Computed values

According to r2SCAN with HSE06 band edges, interstitial Cu in 4H-SiC (P63mc) has a (0/+1) thermodynamic transition level below the conduction band edge of 0.05 eV.
According to r2SCAN with HSE06 band edges, a S dopant on a N site in MgZrN₂ (R-3m) (remark: further charges may be stable) has a (0/+1) thermodynamic transition level below the conduction band edge of 0.00 eV.
According to r2SCAN with HSE06 band edges, a Si dopant on a B site in calcite-type indium borate has a (0/+1) thermodynamic transition level below the conduction band edge of 0.38 eV.
At the r2SCAN with HSE06 band edges level, a N dopant on an O site in NaBa₃TaO₆ (R-3c) (remark: further charges may be stable) shows a (+2/+3) thermodynamic transition level below the conduction band edge of 4.50 eV.